DFT results

Compound & Symmetry & Functional & Volume of the conventional unit cell (hexagonal axes, 12 atoms) [Å³] & Volume per atom [Å³] \\
\hline
HfMoCN & R3m & PET-MAD-S 1.6 (machine-learned potential) & 132.9 & 11.08 \\